Computed values

Task: estimate the r2SCAN result for tetragonal In2Y4O in I4/mmm, tetragonal.
Answer: unit cell volume 352.8 Å³ and number of atoms in the cell 14

Task: estimate the PBEsol result for tetragonal Os2PuSi2 in I4/mmm, tetragonal.
Answer: volume of the unit cell 163.9 Å³ and number of formula units Z 2

Q: What does PBE give for hexagonal PdGdSb in P63mc, hexagonal?
A: The volume of the unit cell is 139.1 Å³ and the number of formula units Z is 2.

Q: What does r2SCAN give for cubic manganese selenide (MnSe) in Pa-3, cubic?
A: The volume of the unit cell (Z = 8) is 365.4 Å³.

Task: estimate the PBEsol result for orthorhombic AgLiPd2Ti2 in Amm2, orthorhombic.
Answer: unit cell volume (Z = 2) 182.2 Å³

Task: estimate the r2SCAN+rVV10 result for CH4N4O2 in Fdd2.
Answer: unit cell volume (Z = 16) 1470 Å³

Task: estimate the PET-MAD-S 1.6 (machine-learned potential) result for trigonal InPd2Au in P-3m1, trigonal.
Answer: cell volume (4 atoms) 69.05 Å³

Q: What does r2SCAN give for Sn2CdTe3 in Fmmm?
A: The unit cell volume (24 atoms) is 741.2 Å³.

Q: What does PBEsol give for trigonal Al5InPSb5 in P3m1, trigonal?
A: The volume of the conventional unit cell is 342.9 Å³ and the number of atoms in the cell is 12.

Task: estimate the PBEsol result for rock-salt lead telluride.
Answer: cell volume 267.5 Å³ and number of formula units Z 4

Q: What does PBEsol give for tetragonal Cu8W in I4/mmm, tetragonal?
A: The volume of the unit cell (18 atoms) is 215.2 Å³ and the volume per atom is 11.96 Å³.

Q: What does r2SCAN give for trigonal Ba3SSe2 in P-3m1, trigonal?
A: The volume of the conventional unit cell (Z = 1) is 212.9 Å³ and the volume per atom is 35.49 Å³.

Q: What does r2SCAN+rVV10 give for BaPd3Si in Imma?
A: The unit cell volume (20 atoms) is 413.0 Å³ and the volume per atom is 20.65 Å³.

Q: What does PBE give for NaLaHfTiO6 in F-43m?
A: The cell volume is 512.5 Å³ and the number of formula units Z is 4.

Task: estimate the r2SCAN result for PtCuGa in P3m1.
Answer: unit cell volume (3 atoms) 41.58 Å³

Task: estimate the LDA+U result for NaFeO6Cl in P312.
Answer: unit cell volume 93.14 Å³ and number of atoms in the cell 9

Task: estimate the PBEsol result for trigonal In2CuNiPd in P3m1, trigonal.
Answer: unit-cell volume 82.89 Å³, number of atoms in the cell 5 and volume per atom 16.58 Å³

Task: estimate the PBEsol result for cubic GaRhIrTi in F-43m, cubic.
Answer: unit cell volume 224.7 Å³, number of formula units Z 4 and volume per atom 14.05 Å³

Q: What does r2SCAN+rVV10 give for TlLa2CuS4 in Cmcm?
A: The volume of the unit cell is 818.9 Å³ and the number of formula units Z is 4.

Q: What does r2SCAN+rVV10 give for hexagonal Zn2Cu2YSr2Na in P-6m2, hexagonal?
A: The cell volume V (8 atoms) is 228.2 Å³.

Task: estimate the r2SCAN result for Eu3GaO6 in Cmc21.
Answer: unit-cell volume (Z = 4) 563.6 Å³

Q: What does vdW-DF-cx give for tetragonal Al2AsP in P-4m2, tetragonal?
A: The unit cell volume is 88.59 Å³, the number of formula units Z is 1 and the volume per atom is 22.15 Å³.

Q: What does r2SCAN give for tetragonal ZnZr5 in P4/mmm, tetragonal?
A: The volume of the conventional unit cell is 130.9 Å³, the number of atoms in the cell is 6 and the volume per atom is 21.81 Å³.

Q: What does HSE12 give for InSb-IV in Cmcm?
A: The unit cell volume is 671.4 Å³ and the number of formula units Z is 12.